First-principles data

Within PBE, an atomically thin sheet of PtSeTe (bilayer, one layer rotated by 180°, Te directly above Te) (remark: doubtful) is found to have an ionization energy of 5.06 eV.